First-principles data

According to r2SCAN+rVV10, Gd2SnO4 [No. 14] has a calculated density of 7.61 g/cm3, an energy above the convex hull of competing phases of 50 meV atom⁻¹ and a cohesive energy of the solid of 6.45 eV per atom.
According to r2SCAN+rVV10, KBiTe2 [No. 166] has a calculated density of 5.75 g/cm3, an energy above the convex hull of competing phases of -60 meV atom⁻¹ and a cohesive energy of the solid of 2.85 eV per atom.
At the r²SCAN level, Mn2Al2Si [P-3m1] shows a calculated density of 4.407 g/cm3, an average nearest-neighbor distance of 2.453 Å, a lattice constant a of 4.041 Å, a unit-cell parameter c of 5.112 Å and an average Mn-site bond length (11 nearest neighbors) of 2.569 Å.
At the r2SCAN+rVV10 level, titanium silicon niobium oxide glass (Ti0.35Si0.33Nb0.32O2.16) (remark: a learned potential made the glass) shows a mass density (ρ) of 3.34 g/cm3.